{"compound": "Ti2WC3", "space_group": "P6_3/mmc, No. 194", "method": "r²SCAN", "magnetic moment per formula unit [μB]": 0.00}
{"compound": "EuAuAs2", "space_group": "Cmce, No. 64", "method": "PBE+U", "magnetic moment per formula unit [μB]": 0.00}
{"compound": "BaRhIrZn", "space_group": "R3m", "method": "r²SCAN", "magnetic moment per formula unit [μB]": 0.53}
{"compound": "inverse spinel NiFe2O4", "space_group": "Imma", "method": "HSE", "magnetic moment per formula unit [μB]": 2.00}
{"compound": "SrCu3V4O12", "space_group": "C2/m, No. 12", "method": "r²SCAN", "remark": "another spin order may be lower", "magnetic moment per formula unit [μB]": 1.16}
{"compound": "Na3Li4SrAg2Mg2Te8", "space_group": "C2/m, No. 12", "method": "r²SCAN", "magnetic moment per formula unit [μB]": 0.00}
{"compound": "RhPt6Ag3", "space_group": "P3m1", "method": "TM", "remark": "another spin order may be lower", "magnetic moment per formula unit [μB]": 0.67}
{"compound": "Cu2ZnO4", "space_group": "Fd-3m, No. 227", "method": "LDA", "magnetic moment per formula unit [μB]": 0.00}
{"compound": "NbSe7F48", "space_group": "R-3, No. 148", "method": "r²SCAN", "remark": "the magnetic order is undecided", "magnetic moment per formula unit [μB]": 1.00}
{"compound": "Ni4Au3", "space_group": "I4/mmm, No. 139", "method": "WC", "remark": "other calculations of this phase find no net moment", "magnetic moment per formula unit [μB]": 1.96}
{"compound": "CsVSe2O6", "space_group": "Cc, No. 9", "method": "PBE+U", "remark": "another spin order may be lower", "magnetic moment per formula unit [μB]": 2.0}
{"compound": "Sc2Cr2C3", "space_group": "C2/m, No. 12", "method": "r²SCAN", "remark": "the magnetic order is undecided", "magnetic moment per formula unit [μB]": 0.00}